First-principles data

- intermetallic Ba4Mg3Cd in Im-3m, No. 229: PET-OMat-S (machine-learned potential) cell volume 659.0 Å³, number of formula units Z 2, volume per atom 41.19 Å³
- yttrium copper antimonide (YCu3Sb3) in P4/nmm, No. 129: r²SCAN+rVV10 unit cell volume (14 atoms) 278.0 Å³
- intermetallic Hf2NiAg in Fm-3m, No. 225: PET-OMat-S (machine-learned potential) unit cell volume (16 atoms) 286.9 Å³
- CdHgZn2Te4 in R3m: DFT (PBEsol) cell volume V (hexagonal axes) 746.9 Å³, number of formula units Z 3
- rubidium yttrium thallium iodide (RbYTl2I6) in R3, No. 146: r2SCAN meta-GGA unit-cell volume (hexagonal axes) 1466 Å³, number of atoms in the cell 30
- Ta2W3Ga in Cmmm: DFT (PBEsol) unit cell volume (Z = 2) 193.2 Å³
- Au2In3Sn in R3m: r2SCAN meta-GGA unit cell volume (hexagonal axes) 432.8 Å³, number of atoms in the cell 18, volume per atom 24.04 Å³
- TaNb2MoW2 in C2/m: DFT (PBEsol) cell volume (24 atoms) 393.5 Å³, volume per atom 16.39 Å³